r²SCAN gives Y3Cd2Al7 [R-3m, No. 166] a conventional cell volume (hexagonal axes) of 723.6 Å³ and a number of atoms in the cell of 36.